Calculated properties

r2SCAN predicts that Pd₄Pt₄Sb (I4/mmm) has a quadrupole coupling size (Sb) of 33.3 MHz and a highest NQR line (Sb) of 9.99 MHz.
r²SCAN+U gives CoF₆HgZn (P-31c) a quadrupole coupling size (Co) of 102 MHz, a highest NQR line (Co) of 21.8 MHz, a field gradient Vzz (F) of -8.00 ×10²¹ V/m² and a field gradient's asymmetry (F) of 0.60.
r²SCAN+rVV10 predicts that LaAg₃(CN)₆·3H₂O (P6₃/mcm) has a quadrupole coupling size (H) of 0.264 MHz and a highest NQR line (H) of 0.207 MHz.
r²SCAN+rVV10 gives C₃₀H₂₂Cl₂CuN₂O₁₂ (P-1) a quadrupole coupling size (Cu) of 57.2 MHz, a highest NQR line (Cu) of 29.7 MHz, a field gradient Vzz (Cl) of 1.17 ×10²¹ V/m², a field gradient's asymmetry (Cl) of 0.47, a quadrupole coupling size (Cl) of 2.32 MHz and a highest NQR line (Cl) of 1.20 MHz.
r2SCAN predicts that Ag₂Cr₂S₆Ti (P-31m) has a quadrupole coupling size (S) of 4.46 MHz and a highest NQR line (S) of 2.52 MHz.
r2SCAN predicts that InSrZn (Pnma) has a quadrupole coupling size (Zn) of 9.31 MHz, a highest NQR line (Zn) of 2.77 MHz, a field gradient Vzz (In) of 9.05 ×10²¹ V/m², a field gradient's asymmetry (In) of 0.04, a quadrupole coupling size (In) of 169 MHz and a highest NQR line (In) of 28.1 MHz.
r2SCAN predicts that Ag2CdGeS4 (I-42m) has a quadrupole coupling size (Ge) of 0.199 MHz, a highest NQR line (Ge) of 0.033 MHz, a field gradient Vzz (S) of 13.1 ×10²¹ V/m², a field gradient's asymmetry (S) of 0.42, a quadrupole coupling size (S) of 22.0 MHz and a highest NQR line (S) of 11.3 MHz.
r2SCAN gives Cu2MnSn3S8 (R-3m) a quadrupole coupling size (Mn) of 1.14 MHz, a highest NQR line (Mn) of 0.331 MHz, a field gradient Vzz (Sn) of 4.85 ×10²¹ V/m² and a field gradient's asymmetry (Sn) of 0.04.